{"formula": "CoCl2·H2O", "sg": "Pna21, #33", "xc": "r²SCAN+U+rVV10", "avg. Bader vol. (Co) [Å3]": 10.2, "avg. Bader vol. (O) [Å3]": 17.1, "avg. Bader vol. (H) [Å3]": 2.0, "avg. Bader vol. (Cl) [Å3]": 27.1}
{"formula": "cesium protactinium uranium arsenide Cs3Pa2UAs6", "sg": "C2/m, #12", "xc": "r²SCAN+rVV10", "avg. Bader vol. (Cs) [Å3]": 38.3, "avg. Bader vol. (Pa) [Å3]": 22.1, "avg. Bader vol. (U) [Å3]": 21.8, "avg. Bader vol. (As) [Å3]": 35.3}
{"formula": "intermetallic Ca3Au2Zn", "sg": "Pnma, #62", "xc": "DFT (r2SCAN)", "avg. Bader vol. (Ca) [Å3]": 15.9, "avg. Bader vol. (Au) [Å3]": 41.8, "avg. Bader vol. (Zn) [Å3]": 23.4}
{"formula": "intermetallic MgZr5Ru4", "sg": "P4/mmm, #123", "xc": "DFT (r2SCAN)", "avg. Bader vol. (Mg) [Å3]": 7.3, "avg. Bader vol. (Zr) [Å3]": 15.6, "avg. Bader vol. (Ru) [Å3]": 22.6}
{"formula": "intermetallic V6ZnAl5", "sg": "Immm, #71", "xc": "DFT (r2SCAN)", "avg. Bader vol. (V) [Å3]": 13.6, "avg. Bader vol. (Zn) [Å3]": 17.7, "avg. Bader vol. (Al) [Å3]": 15.1}
{"formula": "RbAgMn2Br8", "sg": "P-3", "xc": "r²SCAN+U+rVV10", "avg. Bader vol. (Rb) [Å3]": 30.0, "avg. Bader vol. (Ag) [Å3]": 16.7, "avg. Bader vol. (Mn) [Å3]": 14.4, "avg. Bader vol. (Br) [Å3]": 35.6}
{"formula": "Pd3Ag4", "sg": "Immm", "xc": "DFT (r2SCAN)", "avg. Bader vol. (Pd) [Å3]": 16.6, "avg. Bader vol. (Ag) [Å3]": 15.8}
{"formula": "ordered LaMg0.25Zn0.75", "sg": "Pmmm, #47", "xc": "DFT (r2SCAN)", "avg. Bader vol. (La) [Å3]": 27.5, "avg. Bader vol. (Mg) [Å3]": 23.7, "avg. Bader vol. (Zn) [Å3]": 28.9}
{"formula": "rubidium bismuth mercury telluride RbBiHgTe3", "sg": "Cmcm, #63", "xc": "r²SCAN+rVV10", "avg. Bader vol. (Rb) [Å3]": 28.9, "avg. Bader vol. (Bi) [Å3]": 25.9, "avg. Bader vol. (Hg) [Å3]": 26.7, "avg. Bader vol. (Te) [Å3]": 43.5}
{"formula": "LiTl3Sb2Se6", "sg": "C2/m, #12", "xc": "r²SCAN+rVV10", "avg. Bader vol. (Li) [Å3]": 4.0, "avg. Bader vol. (Tl) [Å3]": 26.8, "avg. Bader vol. (Sb) [Å3]": 21.5, "avg. Bader vol. (Se) [Å3]": 30.5}
{"formula": "KNaZrSe3", "sg": "C2/c", "xc": "r²SCAN+rVV10", "avg. Bader vol. (K) [Å3]": 23.6, "avg. Bader vol. (Na) [Å3]": 9.7, "avg. Bader vol. (Zr) [Å3]": 14.9, "avg. Bader vol. (Se) [Å3]": 42.3}
{"formula": "Ce2PoO2", "sg": "I4/mmm, #139", "xc": "DFT (r2SCAN)", "avg. Bader vol. (Ce) [Å3]": 19.9, "avg. Bader vol. (Po) [Å3]": 44.6, "avg. Bader vol. (O) [Å3]": 13.6}
{"formula": "HfRuAl3", "sg": "Pm-3m", "xc": "DFT (r2SCAN)", "avg. Bader vol. (Hf) [Å3]": 15.5, "avg. Bader vol. (Ru) [Å3]": 32.2, "avg. Bader vol. (Al) [Å3]": 10.9}
{"formula": "titanium germanide Ti2Ge", "sg": "I4/mcm, #140", "xc": "DFT (r2SCAN)", "avg. Bader vol. (Ti) [Å3]": 13.7, "avg. Bader vol. (Ge) [Å3]": 21.0}
{"formula": "scandium silicide ScSi", "sg": "Pnma, #62", "xc": "DFT (r2SCAN)", "avg. Bader vol. (Sc) [Å3]": 11.8, "avg. Bader vol. (Si) [Å3]": 24.3}
{"formula": "hafnium titanium carbide Hf2TiC2", "sg": "C2/m, #12", "xc": "DFT (r2SCAN)", "avg. Bader vol. (Hf) [Å3]": 14.4, "avg. Bader vol. (Ti) [Å3]": 12.8, "avg. Bader vol. (C) [Å3]": 14.3}
{"formula": "C18H15Br2NO2", "sg": "Pc", "xc": "r²SCAN+rVV10", "avg. Bader vol. (C) [Å3]": 10.1, "avg. Bader vol. (H) [Å3]": 6.4, "avg. Bader vol. (O) [Å3]": 16.5, "avg. Bader vol. (N) [Å3]": 12.9, "avg. Bader vol. (Br) [Å3]": 37.6}
{"formula": "intermetallic Mg8Au3Bi2", "sg": "Cmmm, #65", "xc": "DFT (r2SCAN)", "avg. Bader vol. (Mg) [Å3]": 7.5, "avg. Bader vol. (Au) [Å3]": 41.8, "avg. Bader vol. (Bi) [Å3]": 56.6}
{"formula": "intermetallic Mn5Pd6Ga", "sg": "Immm, #71", "xc": "DFT (r2SCAN)", "avg. Bader vol. (Mn) [Å3]": 11.4, "avg. Bader vol. (Pd) [Å3]": 17.8, "avg. Bader vol. (Ga) [Å3]": 12.7}
{"formula": "intermetallic La6PdAu2", "sg": "P21/c, #14", "xc": "DFT (r2SCAN)", "avg. Bader vol. (La) [Å3]": 30.9, "avg. Bader vol. (Pd) [Å3]": 30.6, "avg. Bader vol. (Au) [Å3]": 38.0}
{"formula": "Y2ScSbO7", "sg": "Imma, #74", "xc": "DFT (r2SCAN)", "avg. Bader vol. (Y) [Å3]": 12.5, "avg. Bader vol. (Sc) [Å3]": 8.4, "avg. Bader vol. (Sb) [Å3]": 8.9, "avg. Bader vol. (O) [Å3]": 13.7}
{"formula": "intermetallic CaAgZn2", "sg": "Cmcm, #63", "xc": "DFT (r2SCAN)", "avg. Bader vol. (Ca) [Å3]": 14.2, "avg. Bader vol. (Ag) [Å3]": 24.5, "avg. Bader vol. (Zn) [Å3]": 20.1}
{"formula": "HfZr2NiRh2In3", "sg": "Amm2", "xc": "DFT (r2SCAN)", "avg. Bader vol. (Hf) [Å3]": 14.6, "avg. Bader vol. (Zr) [Å3]": 14.6, "avg. Bader vol. (Ni) [Å3]": 15.6, "avg. Bader vol. (Rh) [Å3]": 22.8, "avg. Bader vol. (In) [Å3]": 19.8}
{"formula": "thallium cadmium vanadium fluoride Tl3Cd2VF9", "sg": "P-3m1, #164", "xc": "r²SCAN+U", "avg. Bader vol. (Tl) [Å3]": 27.3, "avg. Bader vol. (Cd) [Å3]": 13.4, "avg. Bader vol. (V) [Å3]": 10.0, "avg. Bader vol. (F) [Å3]": 13.9}
{"formula": "platinum silicide Pt3Si2", "sg": "Cmcm, #63", "xc": "DFT (r2SCAN)", "avg. Bader vol. (Pt) [Å3]": 18.4, "avg. Bader vol. (Si) [Å3]": 9.8}
{"formula": "Ba3AuN", "sg": "P21/m", "xc": "r²SCAN+rVV10", "avg. Bader vol. (Ba) [Å3]": 36.0, "avg. Bader vol. (Au) [Å3]": 51.6, "avg. Bader vol. (N) [Å3]": 22.0}
{"formula": "rubidium thallium selenide RbTlSe2", "sg": "I4/mcm, #140", "xc": "r²SCAN+rVV10", "avg. Bader vol. (Rb) [Å3]": 26.0, "avg. Bader vol. (Tl) [Å3]": 24.8, "avg. Bader vol. (Se) [Å3]": 35.6}
{"formula": "Mn2Pt8Zn", "sg": "C2/m", "xc": "DFT (r2SCAN)", "avg. Bader vol. (Mn) [Å3]": 9.8, "avg. Bader vol. (Pt) [Å3]": 16.8, "avg. Bader vol. (Zn) [Å3]": 10.1}
{"formula": "Sn6PSe3S2", "sg": "C2/m", "xc": "r²SCAN+rVV10", "avg. Bader vol. (Sn) [Å3]": 22.2, "avg. Bader vol. (P) [Å3]": 25.4, "avg. Bader vol. (Se) [Å3]": 28.9, "avg. Bader vol. (S) [Å3]": 26.0}
{"formula": "La2Ni5B4", "sg": "C2/m", "xc": "DFT (r2SCAN)", "avg. Bader vol. (La) [Å3]": 19.7, "avg. Bader vol. (Ni) [Å3]": 12.9, "avg. Bader vol. (B) [Å3]": 8.8}
{"formula": "strontium platinum aluminum silicide SrPt2AlSi", "sg": "I-4m2, #119", "xc": "DFT (r2SCAN)", "avg. Bader vol. (Sr) [Å3]": 17.5, "avg. Bader vol. (Pt) [Å3]": 29.4, "avg. Bader vol. (Al) [Å3]": 6.7, "avg. Bader vol. (Si) [Å3]": 13.6}
{"formula": "palladium gallium telluride Pd8Ga2Te", "sg": "Immm, #71", "xc": "DFT (r2SCAN)", "avg. Bader vol. (Pd) [Å3]": 16.4, "avg. Bader vol. (Ga) [Å3]": 11.7, "avg. Bader vol. (Te) [Å3]": 18.4}